First-principles data

r²SCAN predicts that a defect pair of La on the Hf site and Li in an interstitial position in monoclinic HfO2 (P21/c) (remark: some electrons of La_Hf–Li_i(-2) may be the host's own; some electrons of Li_i(-1) may be the host's own) has a pairing energy ((La_Hf-Li_i)^2- from La_Hf^1- + Li_i^1-, energy released on pairing) of 0.05 eV.
r²SCAN gives HfRh4Ga3 (P4/mmm) a L* value of 74, a CIELAB a* of 0.00, a CIELAB b* of -4 and a colour coordinate C* (CIELAB) of 4.
r2SCAN+rVV10 with HSE06 band edges gives ZnSnP2(100) [I-42d] on top of Sr4As2O(001) [I4/mmm] a ΔEv (ZnSnP2 relative to Sr4As2O) of 0.136 eV and a ΔEc (ZnSnP2 relative to Sr4As2O) of 0.105 eV.
r2SCAN+rVV10 predicts that C6H12CuN6O10 (P-1) has a 300 K effective density of valence-band states NV of 1.1e+21 cm⁻³, a spacing between the uppermost valence band and the next one of like spin of 0.50 eV and an absolute energy difference between the majority- and minority-spin VBMs of 0.32 eV.
r2SCAN+U predicts that Fe5O4F8 (Cmmm) has a 300 K effective density of valence-band states NV of 1.5e+20 cm⁻³, a spacing between the uppermost valence band and the next one of like spin of 0.29 eV and an absolute energy difference between the majority- and minority-spin VBMs of 0.06 eV.
r²SCAN predicts that CoPTe (Pbca) has a formation energy of -0.29 eV atom⁻¹.
r2SCAN with HSE06 band edges gives Nb on the Hf site in Hf3SnO8 (P2) (1a (0, 0, 0)) (remark: further charges may be stable) an emission linewidth at 300 K for hole capture by the 0 charge state of 0.64 eV.
r²SCAN gives CrAu4 (I4/m) a calculated band-gap energy (incl. SOC) of 0.00 eV.
r²SCAN predicts that W4Mo3 (I4/mmm) has a real part ε1 of the complex permittivity for 633 nm light of 5.1 and an imaginary part of the dielectric constant at a wavelength of 633 nm of 30.
r2SCAN+rVV10 gives Fr4BrCl3 (Cmmm) a convex hull distance ΔE_hull of 52 meV atom⁻¹, a crystallographic density Dx of 4.91 g/cm3 and a SOC-corrected formation energy of -2.146 eV atom⁻¹.
r²SCAN predicts that CsCeF5(001) surface (P21/c) (terminated by CsF over Cs) has a surface energy γ of 0.31 J/m^2.
r²SCAN predicts that Ni2PdZn3 (P4/mmm) has a ρ × λ (worst axis) of 12.4 ×10⁻¹⁶ Ω m².